La3B2N4 (space group Immm) by DFT-r2SCAN => mass density 6.40 g cm⁻³, energy relative to the most stable decomposition products -17 meV per atom, cohesive energy Ec 6.33 eV/atom, DOS at EF 0.12 per eV per atom; vs measured: density 6.42 g/cm³ (orthorhombic, calculated from X-ray cell, X-ray diffraction)
GdSc2B6 (space group P6/mmm) by DFT-r2SCAN => mass density 5.27 g cm⁻³, cohesive energy Ec 6.20 eV/atom, DOS at EF 0.33 per eV per atom
Ta2MnCo5B2 (space group P4/mbm) by DFT-PBE => mass density 11.10 g cm⁻³, energy relative to the most stable decomposition products 7 meV per atom, cohesive energy Ec 6.17 eV/atom, DOS at EF 0.65 per eV per atom
Fe12As5 (space group R32) by DFT-r2SCAN => mass density 7.84 g cm⁻³, energy relative to the most stable decomposition products 72 meV per atom, cohesive energy Ec 4.13 eV/atom, DOS at EF 0.45 per eV per atom
FeGeF8 (space group C2/m) by r2SCAN+U => mass density 3.48 g cm⁻³
CsBiTe2 (space group P63/mmc) by r2SCAN+rVV10 => mass density 6.15 g cm⁻³, cohesive energy Ec 2.83 eV/atom
Cs2BeB2O5 (space group Imm2) by r2SCAN+rVV10 => mass density 3.69 g cm⁻³, energy relative to the most stable decomposition products 148 meV per atom, cohesive energy Ec 5.66 eV/atom
Y2ZnS4 (space group Fd-3m) by DFT-r2SCAN => mass density 3.73 g cm⁻³, cohesive energy Ec 5.02 eV/atom